Computed values

When LaNi3Cu2 (P6/mmm, hexagonal) is calculated with PET-OMat-S (machine-learned potential), the lowest zone-centre optic mode frequency (negative when imaginary) is 50.37 cm^-1.

When a substitutional tellurium impurity at the arsenic site in zincblende GaAs (F-43m, cubic) (in the growth that favours it most) is calculated with r²SCAN with HSE06 band edges (remark: further charges may be stable), the defect formation energy with EF halfway between the VBM and CBM is 0.47 eV.

We ran r²SCAN+rVV10 on Cr2Te2BrCl (Pmm2) and found that its max. phonon frequency is 301 cm^-1, its average phonon frequency is 153 cm^-1, its ΘD from the first moment of the phonon DOS is 294 K, its widest gap in the phonon density of states is 22 cm^-1, its vibrational energy at 0 K is 28.5 meV per atom and its cV(298 K) is 0.299 J g⁻¹ K⁻¹.

We ran r²SCAN+D3(BJ) on C16H14IN3S2 (P1, triclinic) (remark: doubtful) and found that its mh* (harmonic average over directions) is 8.083 m_e.